Simulation summary

We ran r²SCAN on tetragonal Cu8P [I4/mmm] and found that its mean atomic volume is 11.6 Å3/atom.
We ran r²SCAN on monoclinic Sr2NpO5 [C2/c] and found that its mean atomic volume is 16.1 Å3/atom.